Crystal; Space group; Theory; Mean Bader basin volume V_Bader of C [Å3]; Mean Bader basin volume V_Bader of H [Å3]; Mean Bader basin volume V_Bader of O [Å3]; Mean Bader basin volume V_Bader of N [Å3]; Mean Bader basin volume V_Bader of Br [Å3]; Mean Bader basin volume V_Bader of F [Å3]
C13H10Br2FNO; P-1; r2SCAN+rVV10; 10.0; 5.6; 19.0; 13.3; 37.6; 15.9